formula & space group & theory & E_nonpolar − E_polar [meV per atom] & polarisation switching energy barrier Eb [meV per atom] \\
\hline
MnTiO3 & R3c & r2SCAN+U, an upper bound & 40.3 & 40.3 \\